DFT results

* zinc sulfate (#63): r²SCAN energy above the ground-state hull 0.0 meV atom⁻¹, cohesive energy Ec 4.20 eV atom⁻¹, density ρ 4.03 g/cm³; vs lab value: ZnSO4 (Pnma): cohesive energy 2389 kJ/mol (atomisation enthalpy at 298 K), density 3.8 g/cm³
* Ba3 O1 S2 (#164): r²SCAN+rVV10 energy above the ground-state hull 77 meV atom⁻¹, cohesive energy Ec 5.11 eV atom⁻¹, density ρ 4.83 g/cm³
* barium strontium tungsten nitride (BaSr2WN4) (#61): r²SCAN energy above the ground-state hull 0.0 meV atom⁻¹, cohesive energy Ec 5.29 eV atom⁻¹, density ρ 5.95 g/cm³, energy of formation including the spin-orbit interaction -1.192 eV atom⁻¹
* C15H15N5O2 (P-1): r²SCAN+rVV10 energy above the ground-state hull 190 meV atom⁻¹, cohesive energy Ec 5.02 eV atom⁻¹, density ρ 1.43 g/cm³
* C12H18NiO4 (#2): r²SCAN+rVV10 energy above the ground-state hull 131 meV atom⁻¹, cohesive energy Ec 4.64 eV atom⁻¹, density ρ 1.62 g/cm³
* Br1 Cl1 H1 Rb3 (#11): r²SCAN+rVV10 energy above the ground-state hull 23 meV atom⁻¹, cohesive energy Ec 2.76 eV atom⁻¹, density ρ 3.03 g/cm³
* KMgH9C2O10 (P-1): r²SCAN energy above the ground-state hull 1 meV atom⁻¹, cohesive energy Ec 4.37 eV atom⁻¹, density ρ 2.04 g/cm³
* Ca1 Ni1 O9 P2 V1 (#62): r²SCAN+U energy above the ground-state hull 0.0 meV atom⁻¹, density ρ 3.56 g/cm³
* cesium plutonium fluoride (Cs3PuF7) (#8): r²SCAN energy above the ground-state hull 0.0 meV atom⁻¹, cohesive energy Ec 4.49 eV atom⁻¹, density ρ 4.81 g/cm³, energy of formation including the spin-orbit interaction -3.460 eV atom⁻¹
* intermetallic LiHfNiAl (#216): r²SCAN energy above the ground-state hull 6 meV atom⁻¹, cohesive energy Ec 4.55 eV atom⁻¹, density ρ 8.01 g/cm³, energy of formation including the spin-orbit interaction -0.500 eV atom⁻¹
* Ca2BiNbO6 (Cmc21): r²SCAN energy above the ground-state hull 40 meV atom⁻¹, cohesive energy Ec 5.71 eV atom⁻¹, density ρ 5.15 g/cm³, energy of formation including the spin-orbit interaction -2.670 eV atom⁻¹
* SnSb4Te7 (P21/m): r²SCAN+rVV10 energy above the ground-state hull 35 meV atom⁻¹, cohesive energy Ec 2.80 eV atom⁻¹, density ρ 6.09 g/cm³, energy of formation including the spin-orbit interaction -0.114 eV atom⁻¹; vs lab value: SnSb4Te7 (P-3m1): formation enthalpy -202.4 kJ/mol (298 K, EMF measurements)
* I2 Te2 U1 (#12): r²SCAN+rVV10 energy above the ground-state hull 7 meV atom⁻¹, cohesive energy Ec 3.66 eV atom⁻¹, density ρ 6.41 g/cm³, energy of formation including the spin-orbit interaction -0.869 eV atom⁻¹
* Ba1 Cs3 O8 P2 (#12): r²SCAN energy above the ground-state hull 55 meV atom⁻¹, cohesive energy Ec 4.89 eV atom⁻¹, density ρ 4.33 g/cm³
* Na3Ac2USe6 (C2/m): r²SCAN+rVV10 energy above the ground-state hull 10 meV atom⁻¹, cohesive energy Ec 4.62 eV atom⁻¹, density ρ 5.90 g/cm³, energy of formation including the spin-orbit interaction -1.832 eV atom⁻¹
* FrMnF4·2H2O (#15): r²SCAN+U energy above the ground-state hull 0.0 meV atom⁻¹, density ρ 4.05 g/cm³, energy of formation including the spin-orbit interaction -2.023 eV atom⁻¹
* silver cadmium protactinium oxide (AgCd2PaO6) (#12): r²SCAN energy above the ground-state hull 81 meV atom⁻¹, cohesive energy Ec 4.68 eV atom⁻¹, density ρ 7.44 g/cm³, energy of formation including the spin-orbit interaction -1.844 eV atom⁻¹
* Cs1 Ge1 La1 Se4 (#4): r²SCAN+rVV10 energy above the ground-state hull 0.0 meV atom⁻¹, cohesive energy Ec 4.27 eV atom⁻¹, density ρ 4.90 g/cm³
* rubidium strontium uranium selenide (Rb3Sr2USe6) (#12): r²SCAN+rVV10 energy above the ground-state hull 0.0 meV atom⁻¹, cohesive energy Ec 4.20 eV atom⁻¹, density ρ 4.83 g/cm³, energy of formation including the spin-orbit interaction -1.822 eV atom⁻¹
* Ra2In2O5 (Ima2): r²SCAN energy above the ground-state hull 10 meV atom⁻¹, cohesive energy Ec 4.66 eV atom⁻¹, density ρ 7.90 g/cm³, energy of formation including the spin-orbit interaction -2.218 eV atom⁻¹
* Ba2 H1 I1 O6 (#8): r²SCAN energy above the ground-state hull 1 meV atom⁻¹, cohesive energy Ec 4.23 eV atom⁻¹, density ρ 5.61 g/cm³, energy of formation including the spin-orbit interaction -1.751 eV atom⁻¹
* Sr2CuAl (Amm2): r²SCAN energy above the ground-state hull 85 meV atom⁻¹, cohesive energy Ec 2.88 eV atom⁻¹, density ρ 3.56 g/cm³
* yttrium thiophosphate (#2): r²SCAN+rVV10 energy above the ground-state hull 15 meV atom⁻¹, cohesive energy Ec 4.59 eV atom⁻¹, density ρ 2.91 g/cm³
* (NHXeSF5)(AsF6) (P-1): r²SCAN+rVV10 energy above the ground-state hull 211 meV atom⁻¹, cohesive energy Ec 3.03 eV atom⁻¹, density ρ 3.65 g/cm³, energy of formation including the spin-orbit interaction -1.592 eV atom⁻¹